1. Cu2Pt(NH3)2(CN)6 (P-3m1): r2SCAN+rVV10 number of electrons in occupied 3d states per Cu atom 9.6, occupied Cu 3d band center relative to the valence band maximum -0.62 eV, number of electrons in occupied 5d states per Pt atom 8.2, occupied Pt 5d band center relative to the valence band maximum -7.29 eV, number of electrons in occupied 2p states per C atom 2.6, occupied C 2p band center relative to the valence band maximum -5.51 eV
2. orthorhombic Co2TiZr2Sc (Ibam): r²SCAN Zr quadrupolar coupling magnitude 30.0 MHz, highest Zr NQR frequency 8.98 MHz, main component V_zz of the EFG tensor at Ti 2.25 ×10²¹ V/m², asymmetry parameter η of the Ti EFG tensor 0.10, Ti quadrupolar coupling magnitude 13.4 MHz, highest Ti NQR frequency 2.87 MHz